{"formula": "tetragonal As1 O1 Se2 Y1", "sg": "P4/nmm, #129", "xc": "r2SCAN+rVV10", "layer strain when freed [%]": -0.2, "layer spacing in the crystal [Å]": 13.96, "shortest contact between layers [Å]": 3.40}
{"formula": "orthorhombic Ac1 Mg1 N1 O1", "sg": "Pca2_1, #29", "xc": "r2SCAN", "electrons per atom (filled shells, N 2p)": 4.1, "band centre from the valence band top (filled shells, N 2p) [eV]": -1.23}
{"formula": "hexagonal BaBr2", "case": "n-type carriers", "xc": "HSE06 + spin-orbit coupling", "Seebeck coefficient at 300 K (doping 1e+18 per cm³) [μV/K]": -413, "Seebeck coefficient at 300 K (doping 1e+19 per cm³) [μV/K]": -222, "Seebeck coefficient at 300 K (doping 1e+20 per cm³) [μV/K]": -75}
{"formula": "monoclinic Br6 Hg1 Sn2", "sg": "C2/m, #12", "xc": "r2SCAN+rVV10", "energy above hull [meV/atom]": 15, "cohesive energy [eV/atom]": 2.56, "density [g/cm³]": 5.54, "formation energy with spin-orbit coupling [eV/atom]": -0.710}
{"formula": "hexagonal Co3 Hf2 Mn1", "sg": "P6_3/mmc, #194", "xc": "r2SCAN", "remark": "not the ground state", "density of states within about 0.4 eV of the Fermi level [states/eV per atom]": 0.889, "spin polarisation near the Fermi level [%]": -26.49, "largest spin moment on one atom [μB]": 2.889}
{"formula": "rhombohedral Lu1 O2 Rb1", "sg": "R-3m, #166", "xc": "r2SCAN+U ΔSCF, scaled to measurement", "estimated energy of Ce³⁺'s lowest 4f-5d absorption [eV]": 2.12}
{"formula": "NiCo2Si3", "sg": "P4/mmm", "xc": "PBEsol", "bulk modulus [GPa]": 223}
{"formula": "triclinic Ba1 Ga2 Se6 Si1", "sg": "P1, #1", "xc": "r2SCAN, at 300 K with vibrations", "volume at 300 K with vibrations by r2SCAN [Å³ per atom]": 27.30}